| compound | symmetry | functional | result |
|---|---|---|---|
| La2AgSi2 | C2/m | PET-OMAD-S (machine-learned potential) | cell volume V (Z = 4) 461.2 Å³; volume per atom 23.06 Å³ |
| Fe5GaGe2 | I4/mmm | DFT-LDA | cell volume V (16 atoms) 173.8 Å³ |
| NH4Cu4(PO3F)4Cl | P4/nmm | r²SCAN+U+rVV10 | cell volume V (Z = 2) 705.0 Å³ |
| tetragonal perovskite PbTiO3 | - | GGA-PBE | cell volume V (5 atoms) 70.00 Å³ |